Simulation summary

rhombohedral InO₆SbZn₂ (space group R3) by G₀W₀@r2SCAN -> calculated G0W0 band gap 3.60 eV